DFT results

Compound & Symmetry & Theory & Cell volume [Å³] & Number of formula units Z \\
\hline
CdZnSSe & Pmm2 & PBE+U & 99.07 & 1 \\